Fe₁₆Ta₆Ge₇ in Fm3̄m, no. 225; r2SCAN; K0: 172 GPa
InCdAg₂ in Pmm2, no. 25; r2SCAN; K0: 78 GPa
layered perovskite distrontium ruthenate in I4/mmm, no. 139; vdW-DF2; K0: 122 GPa
Cu₅La in F4̄3m, no. 216; SevenNet-0 (machine-learned potential); K0: 96 GPa
wurtsalt ZrZnN₂; r2SCAN; K0: 193 GPa
MoLaO₄ in C2/c, no. 15; r2SCAN; K0: 127 GPa
Sc₂Se₂Te in R3̄m, no. 166; LDA; K0: 36 GPa
Ca2CuSb in I4/mmm; PBEsol; K0: 46 GPa